{"formula": "In2Ti6Si2O(PO4)12", "sg": "R-3", "xc": "DFT-r2SCAN", "C15 [GPa]": -0.2}
{"formula": "Ba8Sb4H2O", "sg": "I4/mmm", "xc": "r2SCAN+rVV10", "C11 [GPa]": 71.2, "C12 [GPa]": 20.7, "C13 [GPa]": 17.8, "C33 [GPa]": 74.6, "C44 [GPa]": 17.5, "C66 [GPa]": 26.6}